Simulation summary

When AlGeTe3 (space group P-31m) is calculated with r²SCAN+rVV10, the volume of the unit cell is 298.5 Å³ and the number of atoms in the cell is 10.

When InGa2AlS6 (space group R3) is calculated with MACE-MPA-0 (machine-learned potential), the unit-cell volume (hexagonal axes) is 581.6 Å³ and the number of atoms in the cell is 30.

When Li2CrOCl5 (space group Cm) is calculated with DFT-PBEsol, the unit cell volume (18 atoms) is 392.8 Å³.

We ran DFT-PBEsol on NiSc2S4 (space group Fd-3m) (remark: not the ground state) and found that its volume of the unit cell is 1068 Å³, its number of atoms in the cell is 56 and its volume per atom is 19.07 Å³.